With r²SCAN, we obtain for RbNa2NbO4 [P21/m] a unit-cell volume (16 atoms) of 274.1 Å³ and a volume per atom of 17.13 Å³. Calculations on ZrSn2 [P6422] with MACE-MPA-0 (machine-learned potential) yield a unit cell volume (Z = 3) of 210.0 Å³. With PBE+U, we obtain for the calcium cobalt iridium oxide Ca3CoIrO6 [C2/c] a unit cell volume (Z = 4) of 545.2 Å³. Calculations on MoP2 [C2/m] with r2SCAN+D3(BJ) yield a volume of the unit cell (12 atoms) of 172.8 Å³.